First-principles data

Compound & Symmetry & Case & Functional & Remark & Result & experiment \\
\hline
CuAl₂O₄ (copper(II) aluminate) & Cm, No. 8 & - & r²SCAN+U & - & convex hull distance ΔE_hull 66 meV atom⁻¹; theoretical density 4.58 g/cm³ & CuAl2O4 (Fd-3m): density 4.532 g/cm³ (293 K) \\
LaVO4 & I41/a & at 300 K & r2SCAN meta-GGA & - & phonon thermal conductivity (κph) 5.0 W/m-K; lattice contribution to thermal conductivity in the isotopically pure limit 5.0 W/m-K; lattice thermal conductivity at a grain size of 100 nm 3.7 W/m-K; phononic thermal diffusivity 2.1 mm²/s; volumetric heat capacity at constant volume 2.34 MJ/(m³ K); anharmonic linewidth/frequency (heat-capacity-weighted, %) 1.8 & - \\
RuRh2Pt & P4/mmm & - & r2SCAN meta-GGA & - & Drude plasma energy ħΩ_p 7.69 eV; √⟨v_F²⟩ 5.82 ×10⁵ m/s; figure of merit ρ0λ 5.06 ×10⁻¹⁶ Ω m²; ħω_p,min 6.67 eV; Drude plasma energy (maximum over directions) 8.15 eV; resistivity–mean free path product along the best axis 4.43 ×10⁻¹⁶ Ω m² & - \\
MnAl₆Pb₂ & P-62m, No. 189 & - & HSE06 hybrid DFT & doubtful & heat of formation 0.2 eV/atom & - \\
ordered ScTe₀.₅Se₀.₅ & P-6m2, No. 187 & +4.5% uniaxial strain along [0001] & r2SCAN meta-GGA & - & phonon resistivity ρph perpendicular to c at room temperature 60.49 μΩ·cm; c-axis resistivity due to electron-phonon scattering at room temperature 48.78 μΩ·cm; e-ph coupling constant 0.375; electronic MFP λe (T = 300 K) 3.857 nm & - \\
KPd2Sb2 & C2/m & - & r²SCAN+rVV10 & - & interband contribution to ε2 at 3 eV 6.4; interband contribution to ε2 at 5 eV 6.0 & - \\
Cu₂In₂Hf₃Se₈ & C2/m, No. 12 & - & r²SCAN shifted to the HSE06 gap & - & n(589 nm) at 7° from the a axis 3.39; index of refraction for b-polarized light (589 nm) 3.72; refractive index (589 nm, nearly ⊥ ab plane) 3.88 & - \\
Fe₃WO₆ & Pa-3, No. 205 & - & r²SCAN+U & - & bulk modulus B 123 GPa & - \\